{"compound": "orthorhombic In3PAsSb", "space_group": "Imm2", "method": "DFT (PBEsol)", "unit cell volume (Z = 2) [Å³]": 350.8, "volume per atom [Å³]": 29.23}
{"compound": "orthorhombic Ag2CdTiS2Te2", "space_group": "Fmm2", "method": "PET-OMat-S (machine-learned potential)", "cell volume (Z = 4) [Å³]": 897.4, "volume per atom [Å³]": 28.04}
{"compound": "tetragonal thorium oxide telluride", "space_group": "P4/nmm", "method": "rVV10", "unit cell volume (6 atoms) [Å³]": 135.9}
{"compound": "HfTiB4", "space_group": "Pmmm", "method": "DFT-LDA", "cell volume [Å³]": 53.54, "number of atoms in the cell": 6, "volume per atom [Å³]": 8.924}
{"compound": "rhombohedral K2Li2SrP2", "space_group": "R-3m", "method": "r2SCAN meta-GGA", "volume of the conventional unit cell (hexagonal axes, 21 atoms) [Å³]": 618.7, "volume per atom [Å³]": 29.46}
{"compound": "SnGe4Te5", "space_group": "Cm", "method": "DFT-LDA", "cell volume V (20 atoms) [Å³]": 539.4}
{"compound": "KF3", "space_group": "I4/mcm", "method": "HSE06 hybrid DFT", "unit-cell volume (Z = 4) [Å³]": 264.2, "volume per atom [Å³]": 16.51}
{"compound": "trigonal SrAl2C2", "space_group": "P-3m1", "method": "PET-OMat-S (machine-learned potential)", "unit-cell volume [Å³]": 71.81, "number of atoms in the cell": 5}